Simulation summary

In3 Sc5 Zr1 [P6_3/mcm] | r2SCAN meta-GGA | shortest Sc–In bond length 2.90 Å | shortest Sc–Sc distance 3.13 Å | shortest Zr–Zr distance 3.13 Å
Ba2 Cs1 N15 [Pnma] | r2SCAN meta-GGA | shortest N–N distance 1.17 Å | shortest Ba–N bond length 2.83 Å | shortest Cs–N bond length 3.15 Å
Ga1 Pa1 Tc2 [P4/mmm] | r2SCAN meta-GGA | shortest Pa–Tc bond length 2.81 Å | shortest Tc–Ga bond length 2.81 Å
Ca1 Cu8 Sc3 [P3m1] | r2SCAN meta-GGA | shortest Cu–Cu distance 2.48 Å | shortest Sc–Cu bond length 2.82 Å | shortest Ca–Cu bond length 2.97 Å
Co1 O4 P1 [P2_1/c] | r2SCAN+U | shortest P–O bond length 1.53 Å | shortest Co–O bond length 1.81 Å
Cu5 Pd12 Sr2 [R-3m] | r2SCAN meta-GGA | shortest Cu–Cu distance 2.45 Å | shortest Pd–Cu bond length 2.55 Å | shortest Sr–Pd bond length 3.22 Å
Ag5 Ga1 [C2/m] | r2SCAN meta-GGA | shortest Ag–Ag distance 2.84 Å | shortest Ag–Ga bond length 2.88 Å
Cu2 F6 Na1 Tl2 [C2/m] | r2SCAN meta-GGA | shortest Cu–F bond length 1.85 Å | shortest Na–F bond length 2.24 Å | shortest Tl–F bond length 2.71 Å
Ag2 Cl6 Cs2 Mn1 [C2/m] | r2SCAN+U+rVV10 | shortest Ag–Cl bond length 2.44 Å | shortest Mn–Cl bond length 2.52 Å | shortest Cs–Cl bond length 3.46 Å
Pd1 Sn1 Yb1 [P-62m] | r2SCAN meta-GGA | shortest Pd–Sn bond length 2.79 Å | shortest Yb–Pd bond length 3.02 Å
Ag1 Pd3 Sc4 [P4/mmm] | r2SCAN meta-GGA | shortest Sc–Pd bond length 2.86 Å | shortest Sc–Ag bond length 2.90 Å
Co1 Ga3 Y4 [Pmm2] | r2SCAN meta-GGA | shortest Co–Ga bond length 2.52 Å | shortest Ga–Ga distance 2.60 Å | shortest Y–Co bond length 2.97 Å | shortest Y–Ga bond length 3.01 Å
Rb2NpPu2Se6 [C2/m] | r2SCAN+rVV10 | shortest Np–Se bond length 2.84 Å | shortest Pu–Se bond length 2.92 Å | shortest Rb–Se bond length 3.45 Å
Au6 Sc1 Zr5 [Cm] | r2SCAN meta-GGA | shortest Sc–Au bond length 2.79 Å | shortest Zr–Au bond length 2.83 Å
Cl6 K2 Na1 V1 [Fm-3m] | r2SCAN+U+rVV10 | shortest V–Cl bond length 2.38 Å | shortest Na–Cl bond length 2.64 Å | shortest K–Cl bond length 3.55 Å
Al1 Pd3 Zr2 [P6_3/mmc] | r2SCAN meta-GGA | shortest Pd–Al bond length 2.57 Å | shortest Zr–Pd bond length 2.94 Å
Cu1 In5 Pd6 [Immm] | r2SCAN meta-GGA | shortest Pd–In bond length 2.73 Å | shortest Pd–Cu bond length 2.74 Å
Ag1 Pd2 Y6 [Immm] | r2SCAN meta-GGA | shortest Pd–Pd distance 2.72 Å | shortest Y–Pd bond length 2.76 Å | shortest Y–Ag bond length 3.07 Å
Fe2 In1 La1 [Pmma] | r2SCAN meta-GGA | shortest Fe–Fe distance 2.50 Å | shortest Fe–In bond length 2.78 Å | shortest La–Fe bond length 2.91 Å
Cu1 S7 Si1 Sm3 [P6_3] | r2SCAN meta-GGA | shortest Si–S bond length 2.10 Å | shortest Cu–S bond length 2.24 Å | shortest Sm–S bond length 2.81 Å
Ag2 O1 [Ibam] | r2SCAN meta-GGA | shortest Ag–O bond length 2.09 Å
Au4 Ni1 Y5 [P4/mmm] | r2SCAN meta-GGA | shortest Y–Ni bond length 2.98 Å | shortest Y–Au bond length 3.09 Å
K2HgBr2F2 [I4/mmm] | r2SCAN+rVV10 | shortest Hg–F bond length 2.34 Å | shortest Hg–Br bond length 2.64 Å | shortest K–F bond length 2.93 Å
Al2 Cr1 Ni9 [P4/mmm] | r2SCAN meta-GGA | shortest Cr–Ni bond length 2.48 Å | shortest Ni–Al bond length 2.48 Å | shortest Ni–Ni distance 2.48 Å
Ag3 Cu1 O6 Rh2 [C2/m] | r2SCAN+U | shortest Cu–O bond length 2.00 Å | shortest Rh–O bond length 2.02 Å | shortest Ag–O bond length 2.09 Å
Cl6 Mg1 Ra2 [P2_1/c] | r2SCAN+rVV10 | shortest Mg–Cl bond length 2.46 Å | shortest Ra–Cl bond length 3.22 Å
Ru1 Ta1 V1 W1 [F-43m] | r2SCAN meta-GGA | shortest Ta–W bond length 2.70 Å | shortest V–Ru bond length 2.70 Å
C11H11BrO2 [P-1] | r2SCAN+rVV10 | shortest C–H bond length 1.08 Å | shortest C–O bond length 1.22 Å | shortest C–C distance 1.34 Å | shortest C–Br bond length 2.00 Å
LaY4Au5 [P4/mmm] | r2SCAN meta-GGA | shortest Y–Au bond length 3.05 Å | shortest La–Au bond length 3.30 Å
Ga3 La2 Pd4 Sc1 [P-4m2] | r2SCAN meta-GGA | shortest Pd–Ga bond length 2.53 Å | shortest Sc–Pd bond length 2.69 Å | shortest La–Ga bond length 3.28 Å
C7H10FN3O3S [P-1] | r2SCAN+rVV10 | shortest H–N bond length 1.01 Å | shortest C–H bond length 1.08 Å | shortest C–N bond length 1.33 Å | shortest C–F bond length 1.35 Å | shortest C–C distance 1.38 Å | shortest O–S bond length 1.46 Å
Ag5 Al7 Ca1 [Imm2] | r2SCAN meta-GGA | shortest Ag–Al bond length 2.62 Å | shortest Al–Al distance 2.65 Å | shortest Ca–Al bond length 3.21 Å